First-principles data

hexagonal hafnium aluminum carbide (Hf2Al3C4) (P6_3/mmc, no. 194)
functional: PBEsol
unit cell volume (Z = 2): 208.9 Å³

Mg2ZnO3 (Cmmm)
functional: r2SCAN
unit-cell volume (Z = 4): 226.7 Å³
volume per atom: 9.447 Å³

orthorhombic yttrium cobalt germanide (Y3Co3Ge) (Cmcm, no. 63)
functional: HSE06
remark: doubtful: it relaxed to a cell whose proportions differ from the given one's by over 8%
cell volume (28 atoms): 511.2 Å³

triclinic cobalt nickel antimonide (CoNi2Sb8) (P-1, no. 2)
functional: PBEsol
unit-cell volume (11 atoms): 239.0 Å³

La2Mg12In7 (P-3)
functional: r2SCAN
volume of the unit cell (21 atoms): 528.8 Å³

monoclinic gallium zirconium nitride (GaZr3N5) (P2/m, no. 10)
functional: r2SCAN
unit cell volume (18 atoms): 243.0 Å³

tetragonal silver gold silicide (Ag5Au3Si2) (P4/mmm, no. 123)
functional: r2SCAN
unit cell volume (Z = 1): 173.5 Å³

trigonal Cd2HgSe2Te (P3m1, no. 156)
functional: PBEsol
cell volume V (Z = 1): 181.4 Å³

high quartz (O2Si)
functional: SevenNet-l3i5+D3(BJ) (machine-learned potential)
cell volume (9 atoms): 124.6 Å³
volume per atom: 13.85 Å³

tetragonal CSi9 (I-4, no. 82)
functional: r2SCAN
cell volume V: 352.9 Å³
number of atoms in the cell: 20

hexagonal intermetallic LuScOs4 (P6_3mc, no. 186)
functional: PBEsol
volume of the unit cell (12 atoms): 199.9 Å³

orthorhombic AsCsLi4NaP (Pmm2, no. 25)
functional: PBEsol
cell volume V: 180.4 Å³
number of formula units Z: 1

rhombohedral BrNZr (R-3m, no. 166)
functional: r²SCAN+rVV10
conventional cell volume (hexagonal axes): 337.3 Å³
number of formula units Z: 6
volume per atom: 18.74 Å³

trigonal silver chromium plutonium oxide (AgCrPuO6) (P-31c, no. 163)
functional: r2SCAN
unit-cell volume: 225.0 Å³
number of atoms in the cell: 18

cubic cobalt copper antimonide (CoCuSb) (F-43m, no. 216)
functional: optPBE-vdW
unit cell volume: 209.4 Å³
number of atoms in the cell: 12

ZnN4H8Cl2 (C2/m)
functional: r²SCAN+rVV10
unit cell volume: 275.1 Å³
number of formula units Z: 2

monoclinic magnesium zinc cadmium selenide (Mg2ZnCdSe4) (Cm, no. 8)
functional: PBEsol
volume of the unit cell: 410.1 Å³
number of atoms in the cell: 16

rhombohedral intermetallic CaLaY2In8 (R3m, no. 160)
functional: MACE-MPA-0 (machine-learned potential)
unit-cell volume (hexagonal axes, Z = 3): 952.1 Å³

BiAlO2S (P4mm)
functional: PBEsol
cell volume: 75.87 Å³
number of formula units Z: 1

orthorhombic hafnium titanium silicide (HfTi5Si6) (Pmmm, no. 47)
functional: r2SCAN
unit cell volume: 179.0 Å³
number of atoms in the cell: 12

orthorhombic scandium indium bismuth oxide (ScIn3Bi2O4) (Amm2, no. 38)
functional: HSE06
volume of the unit cell: 375.9 Å³
number of formula units Z: 2

Ag3Br2Cl2 (P-1)
functional: r²SCAN+rVV10
volume of the conventional unit cell (7 atoms): 165.2 Å³
volume per atom: 23.60 Å³

triclinic lead actinium silver fluoride (PbAcAg2F8) (P-1, no. 2)
functional: r2SCAN
volume of the unit cell (Z = 1): 197.8 Å³
volume per atom: 16.48 Å³

tetragonal FO4PTe (P4/n, no. 85)
functional: r²SCAN+D4
unit cell volume: 194.3 Å³
number of atoms in the cell: 14

NbMo6 (R-3)
functional: PBEsol
unit cell volume (hexagonal axes): 327.5 Å³
number of atoms in the cell: 21

tetragonal intermetallic PtPdCuSn (I-4m2, no. 119)
functional: MACE-MPA-0 (machine-learned potential)
volume of the conventional unit cell (8 atoms): 126.1 Å³
volume per atom: 15.76 Å³

thortveitite-type In2Ge2O7 (C2/m)
functional: vdW-DF-cx
unit cell volume (Z = 2): 292.1 Å³
volume per atom: 13.28 Å³

Na2O (Fm-3m)
functional: PET-MAD-S 1.6+D3(BJ) (machine-learned potential)
volume of the unit cell (12 atoms): 160.8 Å³

orthorhombic rubidium copper tantalum selenide (RbCu2TaSe4) (Ama2, no. 40)
functional: r²SCAN+rVV10
unit-cell volume: 833.6 Å³
number of atoms in the cell: 32

monoclinic copper cadmium aluminum sulfide (CuCdAlS3) (Cm, no. 8)
functional: LDA
unit-cell volume: 236.4 Å³
number of atoms in the cell: 12
volume per atom: 19.70 Å³

tetragonal hafnium nickel germanide (HfNiGe2) (P4/nmm, no. 129)
functional: PBEsol
unit cell volume (8 atoms): 123.9 Å³

hexagonal lutetium tantalum oxide (LuTa7O19) (P-6c2, no. 188)
functional: HSE06
cell volume: 659.9 Å³
number of formula units Z: 2
volume per atom: 12.22 Å³